HgSTeZn (R3m) was studied in SevenNet-0 (machine-learned potential), where its unit cell volume (hexagonal axes) equals 341.1 Å³ and its number of formula units Z equals 3. HfNi4Zn (F-43m) was studied in SOGGA, where its conventional cell volume (24 atoms) equals 293.0 Å³. Within r2SCAN+rVV10, Cl₁₃P₂ (P1̄) is found to have a unit cell volume (15 atoms) of 415.9 Å³. Within PBEsol, rock-salt tin telluride is found to have a unit-cell volume (Z = 4) of 248.4 Å³. LuRuZn₂ (Fm3̄m) was studied in r2SCAN, where its unit cell volume equals 257.6 Å³ and its number of formula units Z equals 4. Ca₂MnO₆Ta (P1̄) was studied in r2SCAN+U, where its cell volume V (20 atoms) equals 234.4 Å³. MnSi₄ (Im3̄m) was studied in r2SCAN (remark: doubtful), where its unit-cell volume (Z = 2) equals 147.9 Å³ and its volume per atom equals 14.79 Å³. CaCuS₃Sc (Pnma) was studied in r2SCAN, where its conventional cell volume (Z = 4) equals 461.8 Å³. Ga₂In₂PSb₃ (C2) was studied in PET-MAD-S 1.6+D3(BJ) (machine-learned potential), where its cell volume equals 460.6 Å³ and its number of formula units Z equals 2. Bi₂Mg₆N (Fm3̄m) was studied in HSE06, where its cell volume (Z = 4) equals 734.0 Å³. Cu₂NbTa₂W (Cmmm) was studied in HSE12s, where its unit-cell volume (12 atoms) equals 188.7 Å³. LiMnF3 (R3c) was studied in r2SCAN, where its unit cell volume (hexagonal axes) equals 327.3 Å³ and its number of formula units Z equals 6. Hg₂S₂SeZn (Cmc2₁) was studied in Stillinger-Weber (force field), where its unit cell volume (Z = 4) equals 583.5 Å³ and its volume per atom equals 24.31 Å³. Within HSE06, Mg3CdTe4 (P-43m) is found to have a unit-cell volume (8 atoms) of 272.6 Å³. CoITe (Pmmn) was studied in rVV10, where its volume of the unit cell (Z = 2) equals 162.3 Å³. TiTaAl4 (Amm2) was studied in r2SCAN, where its volume of the unit cell (12 atoms) equals 189.3 Å³.